Simulation summary

We ran r²SCAN on Y2Pt4ZnGe3 in P-4m2 and found that its calculated band gap is 0.00 eV.
We ran r²SCAN+U shifted to the HSE06 gap on cubic Ba2NbMoO6 in Fm-3m and found that its direct absorption at 589 nm is 0.12 per μm and its efficiency of an ideal solar cell 0.5 μm thick by direct absorption is 6.6 %.
When triclinic C11H17NO9Zn in P1 is calculated with r²SCAN+rVV10, the mean Bader basin volume (N) is 13.2 Å³, the mean Bader basin volume (H) is 3.9 Å³, the mean Bader basin volume (Zn) is 9.4 Å³, the mean Bader basin volume (C) is 8.8 Å³ and the mean Bader basin volume (O) is 17.2 Å³.
When tetradymite (Bi2Te2S) in R-3m is calculated with HSE06 with spin–orbit coupling, the hole mass in the heaviest direction is 0.65 m_e, the hole density of states mass is 0.45 m_e and the effective density of valence states at 300 K is 7.5e+18 per cm³.
When zuktamrurite (FeP2) is calculated with r²SCAN, the calculated band gap is 0.67 eV. Experiment gives it a band gap of 0.37 eV.
When rhombohedral Ti3NbSe8 in R-3m is calculated with r²SCAN+rVV10, the interband ε2 (3 eV) is 6.3 and the interband ε2 (5 eV) is 10.
When O on P's site next to Si on In's site in zinc-blende InP in F-43m is calculated with r²SCAN, the transition level above valence band (+2/0) is 0.46 eV.
When K2IrBr2Cl4 in I4/mmm is calculated with HSE, the calculated band gap is 0.77 eV.
When free holes in tetragonal Ag2SnF6 in P42/mnm is calculated with HSE06 with spin–orbit coupling (remark: The holes are so heavy that they may hop rather than move in bands, which the calculation assumes), the highest power factor over relaxation time (300 K) is 15 ×10¹⁰ W/(m K² s), the highest power factor over relaxation time (600 K) is 16 ×10¹⁰ W/(m K² s) and the highest power factor over relaxation time (900 K) is 14 ×10¹⁰ W/(m K² s).
We ran HSE on trigonal SrB12H12 in P31c and found that its calculated band gap is 7.11 eV.
We ran r²SCAN+rVV10 on tetragonal Cd2TeS in I-42d and found that its highest phonon frequency is 288 cm-1, its highest longitudinal phonon frequency at gamma is 288 cm-1, its mean phonon frequency is 137 cm-1, its Debye temperature of the mean phonon frequency is 262 K, its widest phonon gap is 84 cm-1 and its zero point energy is 25.4 meV/atom.
When electrons in Sb2O3 in Pccn is calculated with r²SCAN with spin–orbit coupling, the Seebeck coefficient at 900 K (doping 1e+18 per cm³) is -633 μV/K, the Seebeck coefficient at 900 K (doping 1e+19 per cm³) is -435 μV/K, the Seebeck coefficient at 900 K (doping 1e+20 per cm³) is -244 μV/K and the Seebeck coefficient at 900 K (doping 1e+21 per cm³) is -100 μV/K.
When tetragonal Sc5MgIn2 in P4/mmm is calculated with r²SCAN, the energy of formation is -0.33 eV/atom.
When monoclinic Y2Ti2SiO9 in C2/m is calculated with r²SCAN (remark: has imaginary modes), the electronic permittivity is 4.47, the ionic permittivity is 32.0, the refractive index is 2.11, the birefringence is 0.128, the reflectance below the gap is 0.128 and the electronic polarisability is 20.7 Å³ per formula unit.
When Cd6S5Se in P31m is calculated with Stillinger-Weber (force field), the bulk modulus is 60 GPa.
When Sn5W8O22 in P63/m is calculated with HSE, the calculated band gap is 2.37 eV.